GFN1-xTB (tight binding) run on palladium finished: unit cell volume = 63.36 Å³, number of atoms in the cell = 4, volume per atom = 15.84 Å³
revM06 run on LaAlS3 (Pm-3m, no. 221) finished: unit cell volume = 101.7 Å³, number of formula units Z = 1